Simulation summary

Task: estimate the scattering in proportion to the density of states in r2SCAN with spin-orbit coupling result for Sb4Te2Se (space group R-3m, #166) (temperature: 300).
Answer: undoped Seebeck coefficient at 300 K (scattering rate proportional to the DOS) 167 μV K⁻¹